Calculated properties

Q: What does DFT-r2SCAN give for Ni3RhSe8 in R-3, no. 148?
A: The unit cell volume (hexagonal axes, Z = 3) is 653.8 Å³ and the volume per atom is 18.16 Å³.

Q: What does DFT-PBEsol give for niobium hemicarbide in P-3m1, no. 164?
A: The unit cell volume (3 atoms) is 41.44 Å³ and the volume per atom is 13.81 Å³.

Q: What does DFT-r2SCAN give for NaBiSe2 in R-3m?
A: The unit cell volume (hexagonal axes, 12 atoms) is 323.2 Å³ and the volume per atom is 26.93 Å³.

Q: What does DFT-PBEsol give for In2AlGaSn8P4 in P-6m2, no. 187?
A: The unit cell volume is 374.3 Å³ and the number of formula units Z is 1.

Q: What does DFT-r2SCAN give for Ti2Ta4Si3C3 in C2/c, no. 15?
A: The unit cell volume (Z = 4) is 640.3 Å³.

Task: estimate the MACE-MPA-0 (machine-learned potential) result for trigonal tellurium (remark: doubtful: it relaxed to a cell whose proportions differ from the given one's by over 8%).
Answer: unit cell volume (3 atoms) 97.83 Å³

Task: estimate the DFT-PBEsol result for LaIr3B2 in P6/mmm.
Answer: unit cell volume (Z = 1) 82.00 Å³ and volume per atom 13.67 Å³

Q: What does PET-MAD-S 1.6 (machine-learned potential) give for tetrapalladium sulfide in P-42_1c, no. 114?
A: The unit cell volume (Z = 2) is 150.0 Å³.

Task: estimate the DFT-r2SCAN result for LaOs4Ge6 in I-42m, no. 121.
Answer: unit cell volume (Z = 2) 397.1 Å³

Task: estimate the DFT-PBE result for Hf4B2O11 in C2, no. 5.
Answer: unit cell volume (Z = 2) 437.2 Å³

Task: estimate the DFT-r2SCAN result for Ti2ReMn3 in P6_3/mmc, no. 194.
Answer: unit cell volume 170.3 Å³ and number of formula units Z 2

Task: estimate the rev-vdW-DF2 result for TaPbCSn in P3m1, no. 156.
Answer: unit cell volume 161.9 Å³, number of formula units Z 2 and volume per atom 20.23 Å³

Task: estimate the DFT-r2SCAN result for InSiS3 in P-31m.
Answer: unit cell volume (10 atoms) 229.4 Å³

Q: What does MS-PBEl give for Al2SiSe in I-42d, no. 122?
A: The unit cell volume is 381.3 Å³, the number of atoms in the cell is 16 and the volume per atom is 23.83 Å³.

Task: estimate the HSEsol result for BaPbTa15O32 in R3, no. 146.
Answer: unit cell volume (hexagonal axes) 1834 Å³ and number of formula units Z 3

Q: What does r²SCAN+D3(BJ)+SOC give for BiSbSSe2 in Pm, no. 6?
A: The unit cell volume (Z = 2) is 270.4 Å³ and the volume per atom is 27.04 Å³.